crystal; symmetry; theory; strongest infrared line [cm-1]; strongest infrared line's intensity [km/mol]; total infrared intensity [km/mol]; highest polar longitudinal frequency [cm-1]
calcium ruthenium fluoride CaRuF6; R-3, no. 148; r2SCAN and HSE06; 549; 1234; 2626; 677
strontium silver fluoride SrAgF4; C2/m, no. 12; r2SCAN and HSE06; 373; 308; 1244; 484
V2Si2O7; P-1; r2SCAN+U and HSE06; 896; 2148; 10569; 1289
LaVO4; P21/c; DFT-r2SCAN; 777; 1269; 5420; 943
CaGeTe2; Pm; r2SCAN+rVV10 and r2SCAN; 84; 464; 1159; 208
BaLaAuSeS2; Cmcm, no. 63; r2SCAN+rVV10 and r2SCAN; 160; 452; 1865; 264
inverse spinel Co2TiO4; Imma, no. 74; r2SCAN+U and HSE06; 262; 1707; 7141; 736
Bi3CoO7; Ama2; r2SCAN+U; 427; 651; 8921; 590
LiScS2; R-3m; DFT-r2SCAN; 228; 2081; 2871; 404
copper chromium oxide CuCr2O6; P-1, no. 2; r2SCAN+U and HSE06; 495; 2481; 7334; 1004
TiGe2O6; C2/c; DFT-r2SCAN; 671; 1770; 9156; 995
MnP2S6; C2; r2SCAN+rVV10 and HSE06; 570; 662; 3002; 593
BiF5; C2/c; r2SCAN+rVV10 and r2SCAN; 407; 324; 964; 630
BaSrCa2Sb2O; I4mm, no. 107; r2SCAN+rVV10 and r2SCAN; 274; 1581; 3324; 342
barium dysprosium iron oxide BaDyFe2O5; Pmma, no. 51; r2SCAN+U and HSE06; 294; 1541; 7168; 687
Al(OH)2Cl·2H2O; C2/c, no. 15; r2SCAN+rVV10 and r2SCAN; 3484; 2444; 10113; 3758
NbOI2; C2; r2SCAN+rVV10 and r2SCAN; 463; 4605; 5140; 742
calcium tungsten oxide CaW2O6; C2/m, no. 12; r2SCAN+U and HSE06; 528; 2222; 9082; 774
MnCl2·2H2O; C2/m, no. 12; r2SCAN+U+rVV10 and HSE06; 3600; 2962; 6528; 3663
CaMgVO4F; C2/c, no. 15; DFT-r2SCAN; 803; 982; 4918; 941
CoGeTeO6; P-31c, no. 163; r2SCAN+U and HSE06; 546; 2140; 5704; 752
strontium zirconium oxide Sr4Zr4O11; P1, no. 1; DFT-r2SCAN; 490; 2510; 28270; 782